Task: estimate the r2SCAN+rVV10 result for rhombohedral NiSrF₆ (R3̄m).
Answer: mass per unit volume 4.57 g/cm³, ΔE vs. competing phases -138 meV/atom and cohesive energy of the solid 4.31 eV per atom

Q: What does r2SCAN+rVV10 give for rhombohedral MnPTe₃ (R3̄)?
A: The mass per unit volume is 5.37 g/cm³, the ΔE vs. competing phases is 79 meV/atom and the cohesive energy of the solid is 3.10 eV per atom.

Task: estimate the r²SCAN result for rhombohedral W₃P₂S₂ (R3m).
Answer: mass per unit volume 9.69 g/cm³, cohesive energy of the solid 5.82 eV per atom and total DOS at the Fermi energy 0.304 per eV per atom

Q: What does PBE give for beta-BeO?
A: The mass per unit volume is 2.85 g/cm³, the ΔE vs. competing phases is 11 meV/atom and the cohesive energy of the solid is 6.15 eV per atom.
In the lab, BeO (P42/mnm) shows a density of 2.69 g/cm³ (β, tetragonal, theoretical density, high-temperature phase). In the lab, BeO (P63mc) shows a cohesive energy of 6.12 eV per atom (heats of formation).